Computed values

DFT-HSE06 gives BC₃F₅K (space group P2₁/c, no. 14) a calculated least direct gap of 5.30 eV and a calculated band gap with spin-orbit coupling of 5.19 eV. DFT-r2SCAN gives OSc₂Sn₂Sr₂ (space group I4/mmm, no. 139) an elastic constant (C11) of 113 GPa, an elastic constant (C12) of 52.3 GPa, an elastic constant (C13) of 25.3 GPa, an elastic constant (C33) of 84.9 GPa, an elastic constant (C44) of 33.5 GPa and an elastic constant (C66) of 75.9 GPa. DFT-r2SCAN gives a chalcopyrite In₀.₅Ga₀.₅P(101) slab (space group I4̄2d, no. 122) (terminated by half a plane of P over In, from the bulk band edges) a surface ionization energy of 5.1 eV. r2SCAN+rVV10 gives BiF₃O₃SrTi (space group Pc, no. 7) a formation energy of -3.2 eV/atom. DFT-r2SCAN predicts that AuGeP (space group C2, no. 5) has an elastic constant (C44) of 73.5 GPa, an elastic constant (C55) of 75.6 GPa, an elastic constant (C66) of 29.1 GPa, an elastic constant (C15) of -31.4 GPa, an elastic constant (C25) of -2.1 GPa and an elastic constant (C35) of -54.5 GPa. DFT-r2SCAN gives Ca₂MgO₆Po (space group P2₁/c, no. 14) a mean Bader basin volume (Ca) of 11.7 Å³, a mean Bader basin volume (Mg) of 4.7 Å³, a mean Bader basin volume (Po) of 11.3 Å³ and a mean Bader basin volume (O) of 14.2 Å³. DFT-r2SCAN gives In₅N₄P (space group R3m, no. 160) a lattice constant a of 3.638 Å, a lattice constant c of 45.48 Å, a density of 6.316 g/cm³, a mean distance to the nearest neighbour of 2.198 Å, a shortest distance from N to its first shell of neighbours of 2.146 Å and a longest distance from N to its first shell of neighbours of 2.211 Å. r2SCAN+U predicts that Ba₂Co₄O₁₁Tb₂ (space group P2, no. 3) has an absorption of a small sphere in water (400 to 700 nm) of 15 μm²/μm³ and an absorption of a small sphere in water (700 to 1350 nm) of 8.1 μm²/μm³. DFT-r2SCAN gives a B2 AuEr(110) slab (terminated by AuEr over AuEr) an outer atoms move out from slab middle (Au) of -0.21 Å and an outer atoms move out from slab middle (Er) of 0.04 Å. DFT-r2SCAN predicts that Mg₅O₆Zn (space group C2/m, no. 12) (at T = 600 K) has a lattice thermal conductivity within one 100 nm grain (a) of 6.5 W/(m K), a lattice thermal conductivity within one 100 nm grain (b) of 5.8 W/(m K) and a lattice thermal conductivity within one 100 nm grain (c) of 6.3 W/(m K). DFT-r2SCAN gives CuLuS₂ (space group P3m1, no. 156) a largest longitudinal e of 0.43 C/m², a largest longitudinal d of 4.3 pC/N, a largest shear d of 8.2 pC/N, a size of hydrostatic d of 1.2 pC/N, a largest longitudinal g of 32.8 mV m/N and a largest thickness coupling k2 of 0.9 %. DFT-r2SCAN gives CoPTeZr₂ (space group P6₃/mmc, no. 194) a mean interband ε2 from 800 to 2500 nm of 10. DFT-HSE06 predicts that Li6V2O7 (space group P-1) has a calculated band gap of 3.0 eV. r2SCAN+rVV10 gives an InP(111)B (F4̄3m)/Bi₂Te₂S(0001) (R3̄m) stack a work of separation of 0.37 J/m² and a shortest distance across of 3.28 Å. DFT-r2SCAN gives PdPtBi2O8 (space group P2/m) (+0.5% biaxial strain in the (100) plane) a density of states within about 0.4 eV of the Fermi level of 0.337 states/eV per atom. DFT-r2SCAN predicts that the (010) surface of AgPSe (space group Pnma) has a work function of 5.2 eV.